{"compound": "orthorhombic Mn3FeRh4", "space_group": "Pmmm, #47", "method": "r2SCAN", "DOS at E_F [per eV per atom]": 0.40}
{"compound": "hcp Y", "method": "r2SCAN", "DOS at E_F [per eV per atom]": 0.86}
{"compound": "tetragonal Sr2CrPt4Ge3", "space_group": "P-4m2, #115", "method": "r2SCAN", "DOS at E_F [per eV per atom]": 0.43}
{"compound": "tetragonal Co2RuGa3", "space_group": "P4/mmm, #123", "method": "r2SCAN", "DOS at E_F [per eV per atom]": 0.30}
{"compound": "orthorhombic Ca2Pd2Pt", "space_group": "Immm, #71", "method": "r2SCAN", "DOS at E_F [per eV per atom]": 0.27}
{"compound": "tetragonal Mn2Pd8S", "space_group": "P4/mmm, #123", "method": "r2SCAN", "DOS at E_F [per eV per atom]": 0.44}
{"compound": "Nb14MoPd", "space_group": "P4/mmm", "method": "r2SCAN", "DOS at E_F [per eV per atom]": 0.91}
{"compound": "La2EuSi2", "space_group": "P4/mbm", "method": "r2SCAN", "DOS at E_F [per eV per atom]": 0.68}
{"compound": "orthorhombic Ba4Cu3Ga", "space_group": "Pmm2, #25", "method": "r2SCAN", "DOS at E_F [per eV per atom]": 0.87}
{"compound": "tetragonal Sc2RuGe", "space_group": "P4/mmm, #123", "method": "r2SCAN", "DOS at E_F [per eV per atom]": 0.42}
{"compound": "orthorhombic Ca2GaN", "space_group": "Cmcm, #63", "method": "r2SCAN", "DOS at E_F [per eV per atom]": 0.31}
{"compound": "tetragonal Hf2Mn2Ga", "space_group": "P4/mbm, #127", "method": "r2SCAN", "DOS at E_F [per eV per atom]": 0.61}